DFT results

compound	space group	system	method	remark	result
Al2SbAs	I-42d	As vacancy	r2SCAN+rVV10 with HSE06 band edges	-	ZPL (e⁻ capture at q = 0) 1.05 eV; Franck–Condon relaxation energy on electron trapping by the 0 charge state 0.27 eV; mean energy of the phonons coupled to electron capture by a center of charge 0 25 meV; lower bound on the electron–phonon coupling strength (Huang–Rhys S) for electron capture at defect charge 0 11.1; classical nonradiative multiphonon (NMP) barrier for electron capture in charge state 0 0.55 eV; emission peak energy for radiative electron capture in charge state 0 0.78 eV
Zn2TeSe	P3m1	vanadium-on-Zn substitution, on the 1b lattice site, (x, y, z) = (1/3, 2/3, 0.47)	r2SCAN+rVV10 with HSE06 band edges	-	ZPL (e⁻ capture at q = +1) 0.82 eV; Franck–Condon relaxation energy on electron trapping by the +1 charge state 0.27 eV; mean energy of the phonons coupled to electron capture by a center of charge +1 17 meV; lower bound on the electron–phonon coupling strength (Huang–Rhys S) for electron capture at defect charge +1 15.8; classical nonradiative multiphonon (NMP) barrier for electron capture in charge state +1 0.28 eV; emission peak energy for radiative electron capture in charge state +1 0.55 eV
cubic HfV2O7	Pa-3	O vacancy, Wyckoff 24d, x = 0.06, y = 0.7, z = 0.41	r2SCAN with HSE06 band edges	further charges may be stable	zero-phonon line for hole capture in charge state +1 3.16 eV; average phonon energy for hole capture in charge state +1 99 meV; PL band maximum ħω_max for radiative capture of a VBM hole in charge state +1 2.53 eV
MgZnTeSe	R3m	Te vacancy	r2SCAN+rVV10 with HSE06 band edges	-	zero-phonon line for hole capture in charge state +1 1.52 eV; relaxation energy E_rel (hole capture, initial charge +1) 0.96 eV; average phonon energy for hole capture in charge state +1 16 meV; Huang–Rhys factor (lower bound) for hole capture in the +1 charge state 60.7; classical activation energy for non-radiative capture of a hole by the defect with charge +1 0.08 eV; PL band maximum ħω_max for radiative capture of a VBM hole in charge state +1 0.57 eV
cubic BAs	F-43m	interstitial As	r2SCAN with HSE06 band edges	-	zero-phonon line for hole capture in charge state -1 0.96 eV; average phonon energy for hole capture in charge state -1 52 meV
monoclinic As2Te3	-	As self-interstitial	r2SCAN+rVV10 with HSE06 band edges	further charges may be stable; From another starting structure this defect rearranged the whole cell, so a lower form exists, its energies are upper limits, and its levels may be wrong	ZPL (e⁻ capture at q = +2) 0.39 eV
Cu2ZnSiS4	Pc	antisite Si on the Zn sublattice	r2SCAN with HSE06 band edges	further charges may be stable	ZPL (e⁻ capture at q = +2) 1.75 eV; Franck–Condon relaxation energy on electron trapping by the +2 charge state 0.65 eV; mean energy of the phonons coupled to electron capture by a center of charge +2 31 meV; lower bound on the electron–phonon coupling strength (Huang–Rhys S) for electron capture at defect charge +2 20.8; classical nonradiative multiphonon (NMP) barrier for electron capture in charge state +2 0.47 eV; emission peak energy for radiative electron capture in charge state +2 1.11 eV
YAlO3 perovskite	-	Mg-on-Al substitution	r2SCAN with HSE06 band edges	further charges may be stable	ZPL (e⁻ capture at q = 0) 6.41 eV; Franck–Condon relaxation energy on electron trapping by the 0 charge state 1.23 eV; mean energy of the phonons coupled to electron capture by a center of charge 0 66 meV; lower bound on the electron–phonon coupling strength (Huang–Rhys S) for electron capture at defect charge 0 18.7; classical nonradiative multiphonon (NMP) barrier for electron capture in charge state 0 5.45 eV; emission peak energy for radiative electron capture in charge state 0 5.18 eV
Sr2(CN2)Cl2	C2/m	S on Cl's site	r2SCAN with HSE06 band edges	-	ZPL (e⁻ capture at q = 0) 4.12 eV; Franck–Condon relaxation energy on electron trapping by the 0 charge state 0.93 eV; mean energy of the phonons coupled to electron capture by a center of charge 0 33 meV; lower bound on the electron–phonon coupling strength (Huang–Rhys S) for electron capture at defect charge 0 28.3; classical nonradiative multiphonon (NMP) barrier for electron capture in charge state 0 2.74 eV; emission peak energy for radiative electron capture in charge state 0 3.19 eV
AgIn3P2Se2	P-4m2	In vacancy, Wyckoff 1d, x = 0, y = 0, z = 0.5	r2SCAN+rVV10 with HSE06 band edges	-	zero-phonon line for hole capture in charge state 0 0.66 eV; relaxation energy E_rel (hole capture, initial charge 0) 0.25 eV; average phonon energy for hole capture in charge state 0 15 meV; classical activation energy for non-radiative capture of a hole by the defect with charge 0 0.16 eV; PL band maximum ħω_max for radiative capture of a VBM hole in charge state 0 0.41 eV; free-to-bound emission linewidth at 300 K (hole capture in charge state 0) 0.27 eV
BaY2Si2O7F2	P-1	O vacancy, Wyckoff site 2i, x = 0.29, y = 0.55, z = 0.64	r2SCAN with HSE06 band edges	further charges may be stable	ZPL (e⁻ capture at q = +1) 3.73 eV; Franck–Condon relaxation energy on electron trapping by the +1 charge state 1.49 eV; mean energy of the phonons coupled to electron capture by a center of charge +1 65 meV; lower bound on the electron–phonon coupling strength (Huang–Rhys S) for electron capture at defect charge +1 22.9; classical nonradiative multiphonon (NMP) barrier for electron capture in charge state +1 0.85 eV; emission peak energy for radiative electron capture in charge state +1 2.24 eV
Ge2SiS4	P21/c	antisite S on the Ge sublattice, Wyckoff position 4e at (0.03, 0.17, 0.28)	r2SCAN+rVV10 with HSE06 band edges	-	zero-phonon line for hole capture in charge state -1 1.57 eV; relaxation energy E_rel (hole capture, initial charge -1) 1.38 eV; average phonon energy for hole capture in charge state -1 11 meV; Huang–Rhys factor (lower bound) for hole capture in the -1 charge state 130.4; classical activation energy for non-radiative capture of a hole by the defect with charge -1 0.01 eV